Interstitial P in MgCdTe2 [P-4m2] was studied in r2SCAN+rVV10, where its binding energy of an extra phosphorus atom to the host lattice equals -2.49 eV, its partial atomic volume of a single added P atom equals 27.0 Å3 and its change in total magnetic moment of the cell on adding one P atom equals 1 Bohr magnetons.